Computed values

trigonal LiNaSbCl6 (No. 163)
functional: r2SCAN+rVV10
energy above the hull (EAH): 48 meV per atom
cohesive energy E_c: 2.96 eV per atom
density: 2.78 g/cc
DFT+SOC formation energy: -1.463 eV per atom

orthorhombic NaYbCO3F2 (No. 62)
functional: r2SCAN meta-GGA
energy above the hull (EAH): 0.0 meV per atom
cohesive energy E_c: 5.41 eV per atom
density: 5.00 g/cc
DFT+SOC formation energy: -2.802 eV per atom

monoclinic AlAm2H7 (No. 15)
functional: r2SCAN meta-GGA
energy above the hull (EAH): 0.0 meV per atom
cohesive energy E_c: 2.88 eV per atom
density: 8.07 g/cc
DFT+SOC formation energy: -0.414 eV per atom

triclinic MoZrCa2O6 (No. 2)
functional: r2SCAN+U
energy above the hull (EAH): 31 meV per atom
density: 4.78 g/cc

monoclinic TiCrCsF6 (No. 5)
functional: r2SCAN+U
energy above the hull (EAH): 8 meV per atom
density: 3.82 g/cc

orthorhombic TiCr4La4BaO15 (No. 65)
functional: r2SCAN+U
energy above the hull (EAH): 29 meV per atom
density: 6.65 g/cc

cubic NpInRb2O6 (No. 225)
functional: r2SCAN meta-GGA
energy above the hull (EAH): 62 meV per atom
cohesive energy E_c: 4.83 eV per atom
density: 6.85 g/cc
DFT+SOC formation energy: -2.335 eV per atom

monoclinic ZrCu2Te2Se (No. 12)
functional: r2SCAN meta-GGA
energy above the hull (EAH): 0.0 meV per atom
cohesive energy E_c: 4.14 eV per atom
density: 6.32 g/cc
DFT+SOC formation energy: -0.710 eV per atom